DFT results

[r2SCAN+rVV10] CrIrSe (Cmcm): unit-cell volume (Z = 4) = 212.5 Å³